Simulation summary

MnBiFrCl6 (P312, No. 149) by r²SCAN+U+rVV10 -> unit cell volume (Z = 1) 316.9 Å³, volume per atom 35.21 Å³
Hf3Zn2In (P4/mmm) by r²SCAN+rVV10 -> unit cell volume 111.9 Å³, number of formula units Z 1
Sc4AsTe3 (Cmmm) by PBEsol -> unit cell volume (Z = 2) 374.7 Å³, volume per atom 23.42 Å³
HfTlKO3 (P21/m, No. 11) by HSE06 -> unit cell volume 267.0 Å³, number of formula units Z 2
MoNb2TlF6 (R-3m, No. 166) by r²SCAN+U -> unit cell volume (hexagonal axes) 1902 Å³, number of atoms in the cell 120
HgGeSb2 (I-42d, No. 122) by r²SCAN+rVV10 -> unit cell volume (Z = 4) 496.0 Å³
Ti19Zn10O48 (C2, No. 5) by HSE06 -> unit cell volume (154 atoms) 1705 Å³
LuSbAs (C2, No. 5) by SevenNet-0 (machine-learned potential) -> unit cell volume 582.2 Å³, number of formula units Z 8